{"formula": "Cr2ZrS4", "sg": "C2/m", "case": "600 K", "xc": "DFT-r2SCAN", "wavenumber below which vibrational modes carry 50% of the heat current [cm-1]": 65, "wavenumber below which vibrational modes carry 90% of the heat current [cm-1]": 150}
{"formula": "2H-SiC", "case": "sheared by +1.2% between the [11-20] and [1-100] axes", "expt.": "unstrained SiC (cubic, F-43m): smallest direct gap = 6.0 eV (300 K)", "xc": "DSH", "calculated direct gap Eg,dir [eV]": 5.251}
{"formula": "RhPSe", "sg": "P213", "xc": "DFT-r2SCAN", "remark": "signs depend on the cell's orientation", "piezoelectric modulus d14 [pC/N]": 1.8}
{"formula": "Rb2NaMgF6", "sg": "Fm-3m", "xc": "DFT-r2SCAN", "Mg–F nearest-neighbor distance [angstrom]": 1.97, "Na–F nearest-neighbor distance [angstrom]": 2.26, "Rb–F nearest-neighbor distance [angstrom]": 2.99}